Calculated properties

At the HSE06 level, RhGeO₄ in Cmmm (uniaxial ε_[010] = +2%, ε_⊥ = 0) shows a DOS within ~0.2 eV of E_F of 0.332 states/eV per atom, an E_strained − E_unstrained of 6.858 meV atom⁻¹ and a uniaxial stress (tension positive) of 10.93 GPa. According to r²SCAN, Co3NiCu6 in R-3m (remark: the magnetic order is undecided) has a net spin moment of 0.6 μB/atom. According to r²SCAN, YRh2Zn4 in P42/mnm has a theoretical VBM–CBM gap of 0.0 eV. According to r²SCAN+rVV10, Ba₆Te₃SeI₂ in C2/m has a V_zz(Se) of -1.68 ×10²¹ V/m², a (V_xx − V_yy)/V_zz at the Se site of 0.23, a V_zz(I) of -3.46 ×10²¹ V/m², a (V_xx − V_yy)/V_zz at the I site of 0.01, an absolute value of eQV_zz/h at the iodine nucleus of 57.5 MHz and an I NQR frequency ν_NQR (highest line) of 17.3 MHz. According to r²SCAN, CaFe₄Al₈ in I4/mmm has a heat of formation of -0.3 eV/atom. At the r²SCAN + spin-orbit coupling level, electrons in In3(BF4)F2 in Cmcm shows a thermopower at 600 K for a doping level of 1e+18 cm⁻³ of -642 μV/K, a thermopower at 600 K for a doping level of 1e+19 cm⁻³ of -444 μV/K, a thermopower at 600 K for a doping level of 1e+20 cm⁻³ of -251 μV/K and a thermopower at 600 K for a doping level of 1e+21 cm⁻³ of -95 μV/K. At the r²SCAN level, HfV₆Ge₆ in P6/mmm shows a V_zz(Hf) of -7.08 ×10²¹ V/m², a (V_xx − V_yy)/V_zz at the Hf site of 0.00, an absolute value of eQV_zz/h at the hafnium nucleus of 577 MHz, a Hf NQR frequency ν_NQR (highest line) of 124 MHz, a V_zz(V) of -6.25 ×10²¹ V/m² and a (V_xx − V_yy)/V_zz at the V site of 0.69. According to r²SCAN+rVV10, Cs₄NaCe₃Se₈ in R-3m has a cerium site moment of 0.42 μB. According to r²SCAN+rVV10 with HSE06 band edges, F-43m InAs(110) on Fm-3m K2Se(110) has a valence band discontinuity ΔE_v (positive if higher in InAs) of 1.33 eV and a conduction band discontinuity ΔE_c (positive if higher in InAs) of -1.34 eV. According to r²SCAN+rVV10, Ba₇PdBi₂O₂ in I4/mmm has a palladium site moment of 0.05 μB. At the r²SCAN level, Ga₂TeSe₄ in I4/m shows a r2SCAN band gap before spin-orbit correction of 1.75 eV. According to r²SCAN, stibiocolumbite (NbSbO₄) (evaluated at temperature T = 600 K) has a median phonon mean free path for heat conduction of 1.8 nm, a thermal-conductivity-weighted median phonon group velocity of 2.1 km/s and a median phonon scattering time for heat-carrying modes of 1.1 ps. According to r²SCAN+U, K2PbCoO4 in I-4 has a 300 K effective density of valence-band states N_V of 2.5e+20 cm⁻³, an energy separation to the next valence band of the same spin of 0.33 eV and a separation of the valence-band edges of the two spin channels of 0.03 eV. According to r²SCAN, Ta₂Ni₂Ga in Cmmm has an average Bader volume of Ta of 14.7 Å3, an average Bader volume of Ni of 12.9 Å3 and an average Bader volume of Ga of 15.2 Å3. At the PET-OMat-S (machine-learned potential) level, Gd3CoSn in Pm-3m shows a Voigt–Reuss–Hill shear modulus of 20.12 GPa, a Young's modulus (Voigt–Reuss–Hill average) of 53.97 GPa, a C11 of 84.45 GPa, a C12 of 42.77 GPa, a C44 of 19.65 GPa and a ν (Hill average) of 0.341. According to r²SCAN+rVV10, C₇H₈N₄S in P2₁ has a n(C 2p) per atom summed over filled states of 2.6, a barycentre of the filled part of the C 2p band referenced to the valence band edge E_v of -5.66 eV, a n(H 1s) per atom summed over filled states of 0.7, a barycentre of the filled part of the H 1s band referenced to the valence band edge E_v of -6.04 eV, a n(N 2p) per atom summed over filled states of 3.2 and a barycentre of the filled part of the N 2p band referenced to the valence band edge E_v of -5.10 eV. At the r²SCAN level, CeIr2Si2 in I4/mmm shows an imaginary part of the interband dielectric function at 3 eV of 12 and an imaginary part of the interband dielectric function at 5 eV of 9.5. At the r²SCAN level, Ca₅CAs₂ in Cmcm (remark: the magnetic order is undecided) shows a net spin moment of 0.0 μB/atom. At the r²SCAN level, Pt₄AgAu₄ in I4/mmm shows an average volume per atom of 16 A^3/atom. According to r²SCAN, BaIrAsF in P4/nmm has a shear modulus of 47.5 GPa, an E of 121 GPa, a negative ratio of transverse to axial strain of 0.27, a D_calc of 8.64 g/cc, a bulk modulus under hydrostatic loading of 84.6 GPa and an A^U of 0.27. According to r²SCAN, SrPb₃S₄ in R-3m (uniaxial [1-100] strain of +1%) has a lowest optical phonon frequency at Γ (imaginary shown as negative) of 31.76 cm⁻¹. According to r²SCAN+rVV10, CoCrS2 in P-4m2 has a nearest-neighbour Co–S distance of 2.26 Å and a nearest-neighbour Cr–S distance of 2.26 Å. At the r²SCAN with HSE06 band edges level, an Al-on-Zr substitution in Zr₃GeO₈ in I-42m (defect at 4d (0, 0.5, 0.25), synthesis conditions under which it forms most readily) (remark: further charges may be stable) shows an E_form (E_F at midgap) of 0.44 eV. At the HSEsol level, BaMn₂Bi₂ in I4/mmm (remark: not the ground state) shows a theoretical VBM–CBM gap of 0.0 eV.